## TaNb3As4 (Cm)
PBEsol results
unit cell volume: 274.4 Å³
number of formula units Z: 2

## trigonal Pb₃SeTe₂ (P3̄m1, trigonal)
PET-OMAD-S (machine-learned potential) results
unit cell volume (6 atoms): 190.4 Å³

## monoclinic Ce₂OS₂ (P2₁/c, monoclinic)
r²SCAN results
unit cell volume (20 atoms): 439.2 Å³

## triclinic NaAg₅Cl₁₂ (P1̄, triclinic)
r²SCAN+rVV10 results
unit cell volume: 435.2 Å³
number of atoms in the cell: 18

## trigonal CaScCu₂Ga₂ (P3̄m1, trigonal)
r²SCAN results
unit cell volume: 111.0 Å³
number of atoms in the cell: 6

## monoclinic WMo₂VTe₈ (Pm, monoclinic)
r²SCAN+D3(BJ) results
unit cell volume (Z = 1): 299.5 Å³

## Ba2PbZrO6 (P4/mmm)
PBEsol results
unit cell volume (10 atoms): 150.5 Å³

## BaFeS2O8 (P-3m1)
HSE06 results
unit cell volume: 175.5 Å³
number of atoms in the cell: 12
volume per atom: 14.63 Å³

## orthorhombic Y₂Zr₃Al₃ (Amm2, orthorhombic)
PBE results
unit cell volume: 360.8 Å³
number of atoms in the cell: 16

## Mn2RuC6As6 (P-31m)
r²SCAN results
unit cell volume (15 atoms): 330.0 Å³

## orthorhombic ZrNb₇In₂₀ (Pmm2, orthorhombic)
r²SCAN results
unit cell volume: 612.9 Å³
number of formula units Z: 1

## RuNbO4 (Cmmm)
MACE-MPA-0 (machine-learned potential) results
unit cell volume (Z = 2): 140.0 Å³
volume per atom: 11.67 Å³